Calculated properties

PET-OMat-S (machine-learned potential) run on BN [F-43m] finished: unit cell volume (8 atoms) = 47.52 Å³